ScLaS3 [Pnma, No. 62] | r²SCAN | BTE-calculated LTC along the a axis at 300 K using r2SCAN 2.68 W/(m·K) | r2SCAN lattice thermal conductivity κ_L in the b direction at 300 K from the phonon Boltzmann equation 2.44 W/(m·K) | c-axis lattice thermal conductivity at 300 K from the Boltzmann transport equation with r2SCAN 2.09 W/(m·K) | MFP below which phonons contribute 50% of κ_lat at 300 K (r²SCAN, BTE) 31.1 nm | Tr(κ_L)/3 of the isotopically pure material at 300 K (BTE, r2SCAN functional) 2.42 W/(m·K) | proportion of heat-carrying phonon scattering due to four-phonon interactions in an r2SCAN BTE calculation at 300 K 10.5 %